Computed values

Formula, Symmetry, Case, Method, Result
In₂Te, "Cmcm, #63", -, r2SCAN, longest center-to-vertex distance in the In coordination polyhedron 3.208 Å
In₂AlGa₂P₄As, "Cm, #8", uniaxial strain ε = +1.2% along [100], HSE06, longest center-to-vertex distance in the In coordination polyhedron 2.622 Å; avg. transverse strain ε_T -0.281 %